formula; symmetry; method; remark; result
BiCuPtS3; P212121; r2SCAN+SOC; The undoped crystal's own electrons and holes change the coefficient by 10 μV/K or more up to 10¹⁹ per cm³ at 600 K and up to 10²⁰ at 900 K, and the second set's often at heavier doping and lower temperature too. Those values, of which some even have their sign reversed, hang on the gap, and on giving electrons and holes the same relaxation time. r2SCAN usually makes a gap too narrow; undoped thermopower at 300 K with ∇T along a -256 uV/K
BaAg2GeSeS3; P1; r2SCAN+SOC; The undoped crystal's own electrons and holes change the coefficient by 10 μV/K or more up to 10¹⁸ per cm³ at 900 K, and the second set's often at heavier doping and lower temperature too. Those values hang on the gap, and on giving electrons and holes the same relaxation time. r2SCAN usually makes a gap too narrow. HSE06 gives these bands a gap of 1.46 eV; "thermopower S (undoped, best-conducting direction, 600 K) -99 uV/K; thermopower S (undoped, best-conducting direction, 900 K) -53 uV/K; intrinsic S at T = 600 K along the principal axis with the second-largest σ -42 uV/K; intrinsic S at T = 900 K along the principal axis with the second-largest σ -10 uV/K; intrinsic Seebeck coefficient along the least conductive principal axis at 600 K -272 uV/K; intrinsic Seebeck coefficient along the least conductive principal axis at 900 K -194 uV/K"
Ag2Sc2HfS6; P-31m; HSE06+SOC; -; S (undoped, 900 K) 157 uV/K
BaAs2P; C2/m; r2SCAN+SOC; The undoped crystal's own electrons and holes change the coefficient by 10 μV/K or more up to 10¹⁸ per cm³ at 600 K and up to 10¹⁹ at 900 K, and the second set's often at heavier doping and lower temperature too. Those values, of which some even have their sign reversed, hang on the gap, and on giving electrons and holes the same relaxation time. r2SCAN usually makes a gap too narrow. HSE06 gives these bands a gap of 0.91 eV; "intrinsic Seebeck coefficient along the least conductive principal axis at 300 K 342 uV/K; intrinsic Seebeck coefficient along the least conductive principal axis at 600 K 56 uV/K; intrinsic Seebeck coefficient along the least conductive principal axis at 900 K -95 uV/K"
LiYGa4; P-6m2; HSE06+SOC; -; "S (undoped, 300 K) -14 uV/K; S (undoped, 600 K) -25 uV/K; S (undoped, 900 K) -33 uV/K"
Bi2OSe2; Cmc21; HSE06+SOC; -; "S (undoped, 600 K) -288 uV/K; S (undoped, 900 K) -213 uV/K"
Bi3O3S; R-3; r2SCAN+SOC; The undoped crystal's own electrons and holes change the coefficient by 10 μV/K or more up to 10²¹ per cm³ at 300 K, up to 10²¹ at 600 K and up to 10²¹ at 900 K, and the second set's often at heavier doping and lower temperature too. Those values hang on the overlap, and on giving electrons and holes the same relaxation time. r2SCAN can close a real gap. HSE06 gives these bands no gap; "S (undoped, 300 K) 5 uV/K; S (undoped, 600 K) 4 uV/K; S (undoped, 900 K) 6 uV/K"
TeSe2; R-3m; r2SCAN+SOC; The undoped crystal's own electrons and holes change the coefficient by 10 μV/K or more up to 10¹⁹ per cm³ at 300 K, up to 10²⁰ at 600 K and up to 10²⁰ at 900 K, and the second set's often at heavier doping and lower temperature too. Those values, of which some even have their sign reversed, hang on the gap, and on giving electrons and holes the same relaxation time. r2SCAN usually makes a gap too narrow. HSE06 gives these bands a gap of 0.32 eV; "S (undoped, 300 K) -115 uV/K; S (undoped, 600 K) -53 uV/K; S (undoped, 900 K) -30 uV/K"
Ca2HfZrN4; P2/m; HSE06+SOC; -; "thermopower S (undoped, best-conducting direction, 900 K) -212 uV/K; intrinsic S at T = 900 K along the principal axis with the second-largest σ -198 uV/K; intrinsic Seebeck coefficient along the least conductive principal axis at 900 K -498 uV/K"
ScSnSe3; Cmc21; HSE06+SOC; -; "intrinsic Seebeck coefficient along the c axis at 300 K 2 uV/K; intrinsic Seebeck coefficient along the c axis at 600 K 3 uV/K; intrinsic Seebeck coefficient along the c axis at 900 K 3 uV/K"
Bi2TeS5; Cmcm; r2SCAN+SOC; The undoped crystal's own electrons and holes change the coefficient by 10 μV/K or more up to 10¹⁹ per cm³ at 600 K and up to 10²⁰ at 900 K, and the second set's often at heavier doping and lower temperature too. Those values, of which some even have their sign reversed, hang on the gap, and on giving electrons and holes the same relaxation time. r2SCAN usually makes a gap too narrow. HSE06 gives these bands a gap of 0.59 eV; "S (undoped, 300 K) -389 uV/K; S (undoped, 600 K) -245 uV/K; S (undoped, 900 K) -191 uV/K"
Sr4BiAsO; I4mm; r2SCAN+SOC; -; "S (undoped, 600 K) -122 uV/K; S (undoped, 900 K) -107 uV/K"
Sr2PdO3; Immm; r2SCAN+SOC; The undoped crystal's own electrons and holes change the coefficient by 10 μV/K or more up to 10¹⁹ per cm³ at 600 K and up to 10²⁰ at 900 K, and the second set's often at heavier doping and lower temperature too. Those values, of which some even have their sign reversed, hang on the gap, and on giving electrons and holes the same relaxation time. r2SCAN usually makes a gap too narrow. HSE06 gives these bands a gap of 2.03 eV; "S (undoped, 300 K) -587 uV/K; S (undoped, 600 K) -320 uV/K; S (undoped, 900 K) -230 uV/K"
CuIn3P2Te2; P-4m2; HSE06+SOC; -; "S (undoped, 600 K) -404 uV/K; S (undoped, 900 K) -286 uV/K"
CaCuScTe3; P21/m; HSE06+SOC; -; "thermopower S (undoped, best-conducting direction, 600 K) -21 uV/K; thermopower S (undoped, best-conducting direction, 900 K) -31 uV/K; intrinsic S at T = 600 K along the principal axis with the second-largest σ -218 uV/K; intrinsic S at T = 900 K along the principal axis with the second-largest σ -160 uV/K; intrinsic Seebeck coefficient along the least conductive principal axis at 600 K 435 uV/K; intrinsic Seebeck coefficient along the least conductive principal axis at 900 K 359 uV/K"
TbP; Fm-3m; r2SCAN+SOC; The undoped crystal's own electrons and holes change the coefficient by 10 μV/K or more up to 10²⁰ per cm³ at 300 K, up to 10²¹ at 600 K and up to 10²¹ at 900 K, and the second set's often at heavier doping and lower temperature too. Those values, of which some even have their sign reversed, hang on the overlap, and on giving electrons and holes the same relaxation time. r2SCAN can close a real gap. In the DFT code and without spin-orbit coupling, HSE06 gives these bands no gap; "S (undoped, 300 K) -4 uV/K; S (undoped, 600 K) -8 uV/K; S (undoped, 900 K) -12 uV/K"
AgZnGaTe3; Cm; HSE06+SOC; -; "thermopower S (undoped, best-conducting direction, 600 K) -138 uV/K; thermopower S (undoped, best-conducting direction, 900 K) -121 uV/K; intrinsic S at T = 600 K along the principal axis with the second-largest σ -470 uV/K; intrinsic S at T = 900 K along the principal axis with the second-largest σ -305 uV/K; intrinsic Seebeck coefficient along the least conductive principal axis at 600 K -722 uV/K; intrinsic Seebeck coefficient along the least conductive principal axis at 900 K -511 uV/K"
InAsTe3; P21/m; HSE06+SOC; -; "intrinsic Seebeck coefficient along the least conductive principal axis at 300 K 179 uV/K; intrinsic Seebeck coefficient along the least conductive principal axis at 600 K 125 uV/K; intrinsic Seebeck coefficient along the least conductive principal axis at 900 K 38 uV/K"
Ag8SF6; R-3; r2SCAN+SOC; The undoped crystal's own electrons and holes change the coefficient by 10 μV/K or more up to 10¹⁸ per cm³ at 300 K, up to 10²⁰ at 600 K and up to 10²⁰ at 900 K, and the second set's often at heavier doping and lower temperature too. Those values, of which some even have their sign reversed, hang on the gap, and on giving electrons and holes the same relaxation time. r2SCAN usually makes a gap too narrow. HSE06 gives these bands a gap of 1.08 eV; "S (undoped, 300 K) -290 uV/K; S (undoped, 600 K) -173 uV/K; S (undoped, 900 K) -144 uV/K"
Mg3Nb6O11; P-3m1; r2SCAN+SOC; The undoped crystal's own electrons and holes change the coefficient by 10 μV/K or more up to 10¹⁹ per cm³ at 600 K and up to 10²⁰ at 900 K, and the second set's often at heavier doping and lower temperature too. Those values, of which some even have their sign reversed, hang on the gap, and on giving electrons and holes the same relaxation time. r2SCAN usually makes a gap too narrow. HSE06 gives these bands a gap of 1.20 eV; "undoped thermopower at 300 K with ∇T along a -98 uV/K; undoped thermopower at 600 K with ∇T along a 1 uV/K; undoped thermopower at 900 K with ∇T along a 28 uV/K; intrinsic Seebeck coefficient along the c axis at 300 K -515 uV/K; intrinsic Seebeck coefficient along the c axis at 600 K -371 uV/K; intrinsic Seebeck coefficient along the c axis at 900 K -283 uV/K"
Sr6GaN5; P63/mcm; HSE06+SOC; -; "undoped thermopower at 900 K with ∇T along a -626 uV/K; intrinsic Seebeck coefficient along the c axis at 900 K -652 uV/K"
BeAs2; P21/c; HSE06+SOC; -; "thermopower S (undoped, best-conducting direction, 900 K) -28 uV/K; intrinsic S at T = 900 K along the principal axis with the second-largest σ 332 uV/K; intrinsic Seebeck coefficient along the least conductive principal axis at 900 K -285 uV/K"
CaBi2; Cmcm; r2SCAN+SOC; The undoped crystal's own electrons and holes change the coefficient by 10 μV/K or more up to 10²¹ per cm³ at 300 K, up to 10²¹ at 600 K and up to 10²¹ at 900 K, and the second set's often at heavier doping and lower temperature too. Those values, of which some even have their sign reversed, hang on the overlap, and on giving electrons and holes the same relaxation time. r2SCAN can close a real gap; "undoped thermopower at 300 K with ∇T along a -20 uV/K; undoped thermopower at 600 K with ∇T along a -32 uV/K; undoped thermopower at 900 K with ∇T along a -39 uV/K; thermoelectric power of the undoped crystal parallel to the b axis at 600 K 15 uV/K; thermoelectric power of the undoped crystal parallel to the b axis at 900 K 17 uV/K"
KAu(SO4)2; C2/c; r2SCAN+SOC; The holes are so heavy that they may hop rather than move in bands, which the calculation assumes; "intrinsic S at T = 900 K along the principal axis with the second-largest σ 555 uV/K; intrinsic Seebeck coefficient along the least conductive principal axis at 900 K 475 uV/K"
CaGa2As2; P63/mmc; r2SCAN+SOC; The undoped crystal's own electrons and holes change the coefficient by 10 μV/K or more up to 10¹⁸ per cm³ at 600 K and up to 10¹⁹ at 900 K, and the second set's often at heavier doping and lower temperature too. Those values hang on the gap, and on giving electrons and holes the same relaxation time. r2SCAN usually makes a gap too narrow. HSE06 gives these bands a gap of 0.47 eV; S (undoped, 600 K) 37 uV/K
Zr3Ni2Pd2Sb4; Pm; HSE06+SOC; -; "thermopower S (undoped, best-conducting direction, 300 K) 12 uV/K; thermopower S (undoped, best-conducting direction, 600 K) 23 uV/K; thermopower S (undoped, best-conducting direction, 900 K) 25 uV/K; intrinsic S at T = 300 K along the principal axis with the second-largest σ -37 uV/K; intrinsic S at T = 600 K along the principal axis with the second-largest σ -52 uV/K; intrinsic S at T = 900 K along the principal axis with the second-largest σ -60 uV/K"
AgGa2AsSe2; I-4m2; r2SCAN+SOC; The undoped crystal's own electrons and holes change the coefficient by 10 μV/K or more up to 10¹⁹ per cm³ at 600 K and up to 10¹⁹ at 900 K, and the second set's often at heavier doping and lower temperature too. Those values, of which some even have their sign reversed, hang on the gap, and on giving electrons and holes the same relaxation time. r2SCAN usually makes a gap too narrow. HSE06 gives these bands a gap of 0.84 eV; "S (undoped, 300 K) -451 uV/K; S (undoped, 600 K) -230 uV/K; S (undoped, 900 K) -156 uV/K"
ScInSe3; Cmc21; r2SCAN+SOC; The undoped crystal's own electrons and holes change the coefficient by 10 μV/K or more up to 10¹⁹ per cm³ at 900 K, and the second set's often at heavier doping and lower temperature too. Those values hang on the gap, and on giving electrons and holes the same relaxation time. r2SCAN usually makes a gap too narrow. HSE06 gives these bands a gap of 1.29 eV; "S (undoped, 600 K) -178 uV/K; S (undoped, 900 K) -168 uV/K"
InO; I4/mmm; r2SCAN+SOC; -; "S (undoped, 600 K) -332 uV/K; S (undoped, 900 K) -229 uV/K"
Cu4SiP8; I41/a; r2SCAN+SOC; The undoped crystal's own electrons and holes change the coefficient by 10 μV/K or more up to 10¹⁸ per cm³ at 900 K, and the second set's often at heavier doping and lower temperature too. Those values hang on the gap, and on giving electrons and holes the same relaxation time. r2SCAN usually makes a gap too narrow. HSE06 gives these bands a gap of 1.91 eV; "undoped thermopower at 900 K with ∇T along a -85 uV/K; intrinsic Seebeck coefficient along the c axis at 900 K -187 uV/K"
Ba2MgAsP; Cmc21; r2SCAN+SOC; -; "S (undoped, 600 K) -434 uV/K; S (undoped, 900 K) -374 uV/K"
In2SiS3; P-1; r2SCAN+SOC; The undoped crystal's own electrons and holes change the coefficient by 10 μV/K or more up to 10¹⁸ per cm³ at 900 K, and the second set's often at heavier doping and lower temperature too. Those values hang on the gap, and on giving electrons and holes the same relaxation time. r2SCAN usually makes a gap too narrow. HSE06 gives these bands a gap of 1.02 eV; "thermopower S (undoped, best-conducting direction, 600 K) -258 uV/K; thermopower S (undoped, best-conducting direction, 900 K) -177 uV/K; intrinsic S at T = 600 K along the principal axis with the second-largest σ 332 uV/K; intrinsic S at T = 900 K along the principal axis with the second-largest σ 256 uV/K; intrinsic Seebeck coefficient along the least conductive principal axis at 600 K 217 uV/K; intrinsic Seebeck coefficient along the least conductive principal axis at 900 K 153 uV/K"